Pt0.25Pd0.75Te2 (P-3m1, no. 164), random solid solution
functional: r²SCAN+rVV10
formation enthalpy: -0.4 eV per atom

Mg6InBi5 (P-1, no. 2)
functional: HSE06
calculated Eg: 0.0 eV

wurtzite zinc oxide, pair made of an oxygen-site vacancy and an oxygen-site vacancy
functional: HSE06
remark: v_O–v_O(+4) may not be converged
(2+/4+) defect level above the top of the valence band: 0.74 eV
(2+/4+) defect level below the bottom of the conduction band: 1.79 eV

CaCo3P2 (C2/m, no. 12)
functional: r2SCAN
average Ca Bader charge: 1.37 e
average Co Bader charge: 0.06 e
average P Bader charge: -0.78 e

TaV3Mo4 (Pmmm, no. 47)
functional: r2SCAN
calculated band gap including spin-orbit coupling: 0.00 eV

YMg11Au (C2/m, no. 12)
functional: r2SCAN
reflectivity (450 nm): 77 %
reflectivity (550 nm): 74 %
reflectivity (633 nm): 73 %
reflectivity (650 nm): 74 %

Li4FeH6 (R-3c, no. 167)
functional: r2SCAN
electron effective mass in the ab plane: 1.1 mₑ
me*[001]: 1.2 mₑ

PdIn8Sn2 (C2/m, no. 12)
functional: r2SCAN
imaginary part of the dielectric constant due to interband transitions at 3 eV: 8.1
imaginary part of the dielectric constant due to interband transitions at 5 eV: 2.5

Fe4Al3 (I4/mmm)
functional: r2SCAN
mean formation energy of a set of vacancies: 1.56 eV

Mg2Ir2Ge (C2/c, no. 15)
functional: r2SCAN
formation enthalpy: -0.5 eV per atom

alpha-iron(III) fluoride
functional: r²SCAN+U
maximum altermagnetic splitting ΔE_max: 0.15 eV
mean altermagnetic spin-splitting energy ⟨ΔE⟩: 0.017 eV
energy gain of the most stable altermagnetic configuration over the lowest non-altermagnetic one: 41.4 meV per magnetic atom

Hf3Fe8Zn (R3m, no. 160)
functional: r²SCAN + spin-orbit coupling
total spin magnetisation (μ₀M_spin): 1.07 T

Mg3SnTe4 (I-42m, no. 121)
functional: r²SCAN+rVV10
convex hull distance ΔE_hull: 121 meV per atom
atomisation energy per atom: 3.09 eV per atom
ρ_calc: 4.04 g/cm3
formation energy E_f calculated with spin–orbit coupling (SOC): -0.712 eV per atom

La6ZnGe2S14 (P3, no. 143), electron transport
functional: r²SCAN + spin-orbit coupling
Seebeck coefficient S at T = 300 K and doping concentration 1e+18 cm⁻³: -554 μV K⁻¹
Seebeck coefficient S at T = 300 K and doping concentration 1e+19 cm⁻³: -358 μV K⁻¹
Seebeck coefficient S at T = 300 K and doping concentration 1e+20 cm⁻³: -174 μV K⁻¹
Seebeck coefficient S at T = 300 K and doping concentration 1e+21 cm⁻³: -53 μV K⁻¹

Ba2ScO3F (I4mm, no. 107), barium-site vacancy, site 2a at 0 0 0
functional: r²SCAN with HSE06 band edges
emission FWHM at 300 K for electron capture in charge state -1: 0.57 eV

ZnO–Mg0.3125Cd0.25Zn0.4375O heterointerface, coherently strained to (10−10)-oriented ZnO
functional: HSE06 + spin-orbit coupling
remark: this method failed a lab check: barrier for holes
valence-band offset (first layer minus the second layer): 0.192 eV

non-crystalline Nb0.41Ti0.38Ta0.21Ox
functional: r2SCAN
remark: a learned potential made the glass
εs: 26.325

KAuS (Cmcm, no. 63)
functional: r²SCAN+rVV10
remark: without LO-TO splitting
top zone-centre optical mode: 331 cm^-1

rhombohedral dysprosium oxyfluoride, fluorine-site vacancy
functional: HSE06
remark: further charges may be stable; 4f levels left out
(0/+) defect level above the top of the valence band: 5.21 eV
donor ionization energy (0/+): 1.46 eV
acceptor ionization energy (−/0): 5.68 eV
(−/0) defect level below the bottom of the conduction band: 0.98 eV

AlAsP (P content 68.75%)–Ge heterointerface, coherently strained to (110)-oriented Ge
functional: HSE06 + spin-orbit coupling
valence-band offset (first layer minus the second layer): -1.457 eV
calculated energy gap of the first layer: 1.987 eV
calculated energy gap of the second layer: 0.716 eV

LiTl2IrO6 (C2/m)
functional: r2SCAN
magnetization M: 0.2 Bohr magnetons per atom

BiNi2Te3 (P-3m1, no. 164)
functional: r²SCAN+rVV10
imaginary part of the dielectric constant due to interband transitions at 0.5 eV: 87
imaginary part of the dielectric constant due to interband transitions at 0.75 eV: 52
imaginary part of the dielectric constant due to interband transitions at 1 eV: 45
imaginary part of the dielectric constant due to interband transitions at 1.25 eV: 30
imaginary part of the dielectric constant due to interband transitions at 1.5 eV: 25
imaginary part of the dielectric constant due to interband transitions at 2 eV: 20

TaZn2 (Fd-3m)
functional: r2SCAN
bare Drude plasma energy: 4.12 eV
lowest bulk plasmon energy: 16.84 eV
opaque-surface solar absorptance α_sol: 43 %
VLT (10 nm film): 28 %
mean imaginary dielectric constant ε₂ due to interband transitions at wavelengths of 800 to 2500 nm: 37

Y6Ag5Al (Cmmm)
functional: r2SCAN
density of electronic states at εF: 0.59 per eV per atom